Calculated properties

Q: What does DFT-PBEsol give for Mg3Hg2Se5 (space group R3m, no. 160)?
A: The cell volume (hexagonal axes) is 816.4 Å³ and the number of formula units Z is 3.

Q: What does GFN1-xTB (tight binding) give for Ga3SbN4 (space group Amm2) (remark: doubtful: it relaxed to a cell whose proportions differ from the given one's by over 8%)?
A: The cell volume is 212.1 Å³ and the number of formula units Z is 2.

Task: estimate the SevenNet-0 (machine-learned potential) result for Ru4SiGe (space group Pmn2_1, no. 31).
Answer: cell volume 165.1 Å³ and number of formula units Z 2

Task: estimate the DFT-HSE06 result for Hg2Zn4TeSSe4 (space group C2, no. 5).
Answer: cell volume 610.8 Å³ and number of atoms in the cell 24

Task: estimate the PET-OMat-S (machine-learned potential) result for Fe (space group Fm-3m).
Answer: cell volume (4 atoms) 41.32 Å³

Task: estimate the r2SCAN+rVV10 result for C6H9Cl3O (space group P21/c).
Answer: cell volume (Z = 4) 861.8 Å³ and volume per atom 11.34 Å³

Q: What does DFT-r2SCAN give for CuMnO2 (space group P-1)?
A: The cell volume is 45.88 Å³ and the number of atoms in the cell is 4.

Q: What does DFT-r2SCAN give for Zr3Fe (space group Pnma)?
A: The cell volume (16 atoms) is 323.2 Å³.